First-principles data

optPBE-vdW gives La$_3$Ag$_3$Ga$_6$Al$_2$In in F222, no. 22 a cell volume (Z = 4) of 1291 Å³.
r2SCAN predicts that CdSnF$_6$ in R$\bar{3}$, no. 148 has a cell volume (hexagonal axes) of 359.8 Å³ and a number of formula units Z of 3.
rev-vdW-DF2 gives GaAl$_3$N$_3$Sb in P3m1, no. 156 a unit cell volume of 116.8 Å³, a number of atoms in the cell of 8 and a volume per atom of 14.60 Å³.
PET-MAD-S 1.6 (machine-learned potential) predicts that CuAg$_3$In$_4$Te$_8$ in R3m, no. 160 has a unit cell volume (hexagonal axes) of 1582 Å³, a number of formula units Z of 3 and a volume per atom of 32.97 Å³.
r2SCAN gives NaLiCaI4 in Pnma a unit cell volume of 1050 Å³ and a number of formula units Z of 4.
PET-OMAD-S (machine-learned potential) predicts that TaVWC$_2$ in R3m, no. 160 has a cell volume (hexagonal axes) of 169.0 Å³ and a number of formula units Z of 3.
PET-OMAD-S (machine-learned potential) gives ordered Ta$_{0.5}$Nb$_{0.5}$ in P2$_1$/m, no. 11 a conventional cell volume (4 atoms) of 70.47 Å³.
vdW-DF-C09 gives tantalum dioxyfluoride in Imma, no. 74 a cell volume (16 atoms) of 243.3 Å³.
MACE-MPA-0 (machine-learned potential) gives Pb$_5$HgO$_6$ in C2/m, no. 12 a volume of the conventional unit cell of 439.6 Å³, a number of atoms in the cell of 24 and a volume per atom of 18.32 Å³.
r²SCAN+rVV10 predicts that Tl3CeBi3Se8 in R-3m has a volume of the unit cell (hexagonal axes, 45 atoms) of 1399 Å³ and a volume per atom of 31.08 Å³.
PET-OMat-S+D3(BJ) (machine-learned potential) gives GaAl$_7$As$_8$ in P$\bar{4}$m2, no. 115 a cell volume of 364.8 Å³, a number of formula units Z of 1 and a volume per atom of 22.80 Å³.
r2SCAN predicts that ZrTa$_2$Ni$_9$ in I4/mmm, no. 139 has a cell volume V of 295.2 Å³ and a number of formula units Z of 2.